First-principles data

| crystal | symmetry | functional | extinction coefficient κ of the film at a wavelength of 365 nm | film refractive index at 365 nm |
|---|---|---|---|---|
| NaNi4O8 | P6_3/mmc, hexagonal | r2SCAN+U, with independent particles | 2.26 | 2.32 |
| AgCuHgSnTe4 | I-4 | r2SCAN, with independent particles | 1.72 | 2.94 |